First-principles data

La4AsPI4 [C2/m] (lattice parameters set to La4AsPBr4 values) was studied in rVV10 (remark: without LO-TO splitting), where its highest phonon wavenumber at q = 0 (without LO–TO splitting) equals 270 cm-1.

Within r2SCAN+rVV10, PtTe2F [C2/m] (at T = 300 K) is found to have a third-order force as a percentage of the second-order force for classical thermal displacements of 18, a four-phonon scattering as a percentage of all scattering of heat-carrying phonons of 8 and a 100 × κC/(κP + κC) of 2.